DFT results

- Pt5Si3 (space group Pbam): BEEF-vdW density of electronic states g(E) within roughly 0.4 eV on either side of the Fermi level 0.325 states/eV per atom
- Ni3AuIn8 (space group Ibam): r²SCAN+rVV10 density of electronic states g(E) within roughly 0.4 eV on either side of the Fermi level 0.448 states/eV per atom